Simulation summary

DFT (r2SCAN) run on Zr5Ga3O (space group P63/mcm) finished: O quadrupolar coupling magnitude = 0.237 MHz, maximum oxygen nuclear quadrupole resonance (NQR) frequency = 0.071 MHz
DFT (r2SCAN) run on Cr2NiS4 (space group C2/m) finished: Cr quadrupolar coupling magnitude = 4.33 MHz, maximum chromium nuclear quadrupole resonance (NQR) frequency = 2.18 MHz
DFT (r2SCAN) run on vanadium digermanide (VGe2) (space group P6222) finished: Ge quadrupolar coupling magnitude = 32.8 MHz, maximum germanium nuclear quadrupole resonance (NQR) frequency = 5.30 MHz
DFT (r2SCAN) run on Al2InSc2 (space group P4/mbm) finished: In quadrupolar coupling magnitude = 55.6 MHz, maximum indium nuclear quadrupole resonance (NQR) frequency = 9.27 MHz, principal component of the electric field gradient at the aluminum site = -1.29 ×10²¹ V/m², asymmetry parameter η of the Al EFG tensor = 0.02, Al quadrupolar coupling magnitude = 4.56 MHz, maximum aluminum nuclear quadrupole resonance (NQR) frequency = 1.37 MHz
DFT (r2SCAN) run on ZrInS2 (space group P-3m1) finished: Zr quadrupolar coupling magnitude = 8.50 MHz, maximum zirconium nuclear quadrupole resonance (NQR) frequency = 2.55 MHz, principal component of the electric field gradient at the sulfur site = 1.69 ×10²¹ V/m², asymmetry parameter η of the S EFG tensor = 0.00, S quadrupolar coupling magnitude = 2.84 MHz, maximum sulfur nuclear quadrupole resonance (NQR) frequency = 1.42 MHz
DFT (r2SCAN) run on LaMg2GeSi (space group I4mm) finished: Mg quadrupolar coupling magnitude = 1.49 MHz, maximum magnesium nuclear quadrupole resonance (NQR) frequency = 0.402 MHz, principal component of the electric field gradient at the germanium site = 10.3 ×10²¹ V/m², asymmetry parameter η of the Ge EFG tensor = 0.00, Ge quadrupolar coupling magnitude = 48.7 MHz, maximum germanium nuclear quadrupole resonance (NQR) frequency = 8.12 MHz
DFT (r2SCAN) run on tetragonal perovskite monostrontium ruthenate (space group I4/mcm) finished: Ru quadrupolar coupling magnitude = 12.7 MHz, maximum ruthenium nuclear quadrupole resonance (NQR) frequency = 3.81 MHz
r2SCAN+rVV10 run on ordered Zr0.75Ti0.25Se2 (space group R-3m) finished: Ti quadrupolar coupling magnitude = 9.11 MHz, maximum titanium nuclear quadrupole resonance (NQR) frequency = 1.95 MHz
r2SCAN+rVV10 run on Tl2AgCuI4 (space group I-42m) finished: Cu quadrupolar coupling magnitude = 4.62 MHz, maximum copper nuclear quadrupole resonance (NQR) frequency = 2.31 MHz, principal component of the electric field gradient at the iodine site = 9.87 ×10²¹ V/m², asymmetry parameter η of the I EFG tensor = 0.22, I quadrupolar coupling magnitude = 164 MHz, maximum iodine nuclear quadrupole resonance (NQR) frequency = 48.8 MHz
r2SCAN+U run on Mo2SrBaO6 (space group I4/mmm) finished: Sr quadrupolar coupling magnitude = 13.1 MHz, maximum strontium nuclear quadrupole resonance (NQR) frequency = 2.18 MHz, principal component of the electric field gradient at the molybdenum site = 2.47 ×10²¹ V/m², asymmetry parameter η of the Mo EFG tensor = 0.00, Mo quadrupolar coupling magnitude = 1.31 MHz, maximum molybdenum nuclear quadrupole resonance (NQR) frequency = 0.394 MHz
DFT (r2SCAN) run on Pt2MgSc (space group P4/mmm) finished: Mg quadrupolar coupling magnitude = 2.27 MHz, maximum magnesium nuclear quadrupole resonance (NQR) frequency = 0.681 MHz
r2SCAN+rVV10 run on C10H8F3LiN4O (space group P-1) finished: O quadrupolar coupling magnitude = 11.6 MHz, maximum oxygen nuclear quadrupole resonance (NQR) frequency = 3.16 MHz
r2SCAN+rVV10 run on CeLiCsBr6 (space group P-31c) finished: Li quadrupolar coupling magnitude = 0.0090 MHz, maximum lithium nuclear quadrupole resonance (NQR) frequency = 0.0045 MHz, principal component of the electric field gradient at the cerium site = -0.26 ×10²¹ V/m², asymmetry parameter η of the Ce EFG tensor = 0.00, principal component of the electric field gradient at the bromine site = 7.74 ×10²¹ V/m², asymmetry parameter η of the Br EFG tensor = 0.62
r2SCAN+rVV10 run on CsLiBeI4 (space group P21/m) finished: Li quadrupolar coupling magnitude = 0.081 MHz, maximum lithium nuclear quadrupole resonance (NQR) frequency = 0.044 MHz, principal component of the electric field gradient at the beryllium site = 0.148 ×10²¹ V/m², asymmetry parameter η of the Be EFG tensor = 0.43, Be quadrupolar coupling magnitude = 0.190 MHz, maximum beryllium nuclear quadrupole resonance (NQR) frequency = 0.098 MHz
DFT (r2SCAN) run on Sn2Al2Sr (space group I4/mmm) finished: Al quadrupolar coupling magnitude = 7.87 MHz, maximum aluminum nuclear quadrupole resonance (NQR) frequency = 2.36 MHz, principal component of the electric field gradient at the tin site = -14.7 ×10²¹ V/m², asymmetry parameter η of the Sn EFG tensor = 0.00
r2SCAN+rVV10 run on GaRbCl3 (space group P21/c) finished: Ga quadrupolar coupling magnitude = 39.2 MHz, maximum gallium nuclear quadrupole resonance (NQR) frequency = 19.9 MHz
DFT (r2SCAN) run on RuTaTi2 (space group P4/mmm) finished: Ta quadrupolar coupling magnitude = 458 MHz, maximum tantalum nuclear quadrupole resonance (NQR) frequency = 98.1 MHz, principal component of the electric field gradient at the ruthenium site = -0.26 ×10²¹ V/m², asymmetry parameter η of the Ru EFG tensor = 0.00, Ru quadrupolar coupling magnitude = 2.90 MHz, maximum ruthenium nuclear quadrupole resonance (NQR) frequency = 0.870 MHz
r2SCAN+rVV10 run on AgNaKSb (space group P21/m) finished: Sb quadrupolar coupling magnitude = 112 MHz, maximum antimony nuclear quadrupole resonance (NQR) frequency = 30.3 MHz
DFT (r2SCAN) run on CoCu2BaSe4 (space group Ama2) finished: Cu quadrupolar coupling magnitude = 12.9 MHz, maximum copper nuclear quadrupole resonance (NQR) frequency = 6.46 MHz, principal component of the electric field gradient at the cobalt site = -1.96 ×10²¹ V/m², asymmetry parameter η of the Co EFG tensor = 0.47, Co quadrupolar coupling magnitude = 19.9 MHz, maximum cobalt nuclear quadrupole resonance (NQR) frequency = 4.16 MHz
DFT (r2SCAN) run on MoCsHP2O9 (space group P21/c) finished: Mo quadrupolar coupling magnitude = 4.41 MHz, maximum molybdenum nuclear quadrupole resonance (NQR) frequency = 1.18 MHz, principal component of the electric field gradient at the hydrogen site = 2.17 ×10²¹ V/m², asymmetry parameter η of the H EFG tensor = 0.15, H quadrupolar coupling magnitude = 0.150 MHz, maximum hydrogen nuclear quadrupole resonance (NQR) frequency = 0.118 MHz
r2SCAN+rVV10 run on HgSb2I6 (space group P-31m) finished: I quadrupolar coupling magnitude = 749 MHz, maximum iodine nuclear quadrupole resonance (NQR) frequency = 224 MHz
DFT (r2SCAN) run on RbSr2RuO5 (space group Immm) finished: Sr quadrupolar coupling magnitude = 28.6 MHz, maximum strontium nuclear quadrupole resonance (NQR) frequency = 4.69 MHz, principal component of the electric field gradient at the ruthenium site = 9.59 ×10²¹ V/m², asymmetry parameter η of the Ru EFG tensor = 0.30, Ru quadrupolar coupling magnitude = 107 MHz, maximum ruthenium nuclear quadrupole resonance (NQR) frequency = 31.4 MHz
r2SCAN+U run on MoVO2 (space group Pc) finished: Mo quadrupolar coupling magnitude = 8.13 MHz, maximum molybdenum nuclear quadrupole resonance (NQR) frequency = 2.43 MHz
r2SCAN+rVV10 run on MnCuSb2Se5 (space group Cmc21) finished: Mn quadrupolar coupling magnitude = 8.40 MHz, maximum manganese nuclear quadrupole resonance (NQR) frequency = 2.37 MHz